anisotropic Eliashberg theory in r2SCAN run on B2 Ir3 Sm1 [P6/mmm] finished: anisotropic Eliashberg Tc (r2SCAN) = 5.9 K
anisotropic Eliashberg theory in r2SCAN run on B4 Rh4 Ru1 Sr2 [Fmmm] finished: anisotropic Eliashberg Tc (r2SCAN) = 10.2 K
anisotropic Eliashberg theory in r2SCAN run on ThTc2Si2 [I4/mmm] finished: anisotropic Eliashberg Tc (r2SCAN) = 5.1 K
anisotropic Eliashberg theory in r2SCAN run on KPtTl [Pnma] finished: anisotropic Eliashberg Tc (r2SCAN) = 0.0 K
anisotropic Eliashberg theory in r2SCAN run on C49 HfSi2 finished: anisotropic Eliashberg Tc (r2SCAN) = 0.0 K
anisotropic Eliashberg theory in r2SCAN run on Cu1 Nb4 Ti1 [P4/nmm] finished: anisotropic Eliashberg Tc (r2SCAN) = 12.8 K